Task: estimate the r²SCAN+U result for BiCuRuO5 (space group C2/c).
Answer: heat of formation -1.05 eV atom⁻¹